First-principles data

cubic MgHfNi4 [F-43m] by rMS-RPBEl → cell volume V 312.4 Å³, number of atoms in the cell 24
orthorhombic YAu3 [Pmmn] by vdW-DF3-opt2 → unit cell volume (8 atoms) 157.3 Å³
galena (PbS) [Fm-3m] by LAK → unit cell volume 226.9 Å³, number of atoms in the cell 8, volume per atom 28.37 Å³
trigonal Mg4GeSiO8 [P3m1] by TPSS → volume of the conventional unit cell 152.3 Å³, number of formula units Z 1
Mg2SiO4 [I-42d] by DFT-r2SCAN → unit-cell volume (28 atoms) 310.3 Å³, volume per atom 11.08 Å³
rhombohedral Ba2IrNiZn6 [R-3m] by r2SCAN+rVV10 → volume of the unit cell (hexagonal axes, 30 atoms) 633.6 Å³, volume per atom 21.12 Å³
cubic BaLaAl2O6 [Fm-3m] by OFR2 → cell volume (Z = 4) 450.0 Å³
trigonal InGa5P5Sb [P3m1] by DFT-HSE06 → cell volume 271.0 Å³, number of atoms in the cell 12
HfSnO4 [C2/m] by DFT-PBEsol → cell volume V 332.0 Å³, number of atoms in the cell 24
B2 CoGa [Pm-3m] by PET-OMat-S (machine-learned potential) → volume of the unit cell 23.96 Å³, number of atoms in the cell 2
orthorhombic BaCaZr2O6 [Cmcm] by rigid-ion Morse (force field) → volume of the unit cell 559.0 Å³, number of atoms in the cell 40, volume per atom 13.98 Å³
orthorhombic SbOF3 [P212121] by DFT-r2SCAN → volume of the unit cell (Z = 4) 263.8 Å³
LiMnRuO4 [P3121] by r2SCAN+U → volume of the unit cell 443.9 Å³, number of formula units Z 6
Ga3Se2S [Immm] by PET-MAD-S 1.6 (machine-learned potential) → unit-cell volume (Z = 2) 233.8 Å³, volume per atom 19.49 Å³
cubic Ba2UCoS6 [Fm-3m] by DFT-PBEsol → volume of the unit cell 872.8 Å³, number of formula units Z 4
tetragonal V3RhH [P42/mmc] by r2SCAN+rVV10 → cell volume 111.3 Å³, number of formula units Z 2
tetragonal Ba8Sr7CaTi16O48 [I4mm] by r2SCANh → unit cell volume 1976 Å³, number of formula units Z 2, volume per atom 12.35 Å³
trigonal CaMoAsO6 [P312] by PBEsol+U → cell volume V 111.2 Å³, number of formula units Z 1
orthorhombic La3Pd [Pnma] by SevenNet-l3i5 (machine-learned potential) → volume of the conventional unit cell 513.9 Å³, number of formula units Z 4
trigonal Hf3STe5 [P3m1] by rev-vdW-DF2 → unit cell volume 256.6 Å³, number of formula units Z 1
A-type Lu2O3 [P-3m1] by DFT-PBE → cell volume 63.41 Å³, number of formula units Z 1
Sr2TiZrO6 [P4/mmm] by DFT-r2SCAN → conventional cell volume 131.3 Å³, number of formula units Z 1, volume per atom 13.13 Å³
tetragonal Cd4SSe2Te [P4mm] by rev-vdW-DF2 → unit cell volume 192.2 Å³, number of atoms in the cell 8
Zr6Ni7Al16 [Fm-3m] by DFT-r2SCAN → unit-cell volume (Z = 4) 1735 Å³